When Al4Se4TeS (Pmm2) (-3% biaxial strain in the (100) plane) is calculated with r2SCAN, the total energy per atom referenced to zero strain is 11.32 meV/atom and the mean in-plane stress (negative in compression) is -2.204 GPa.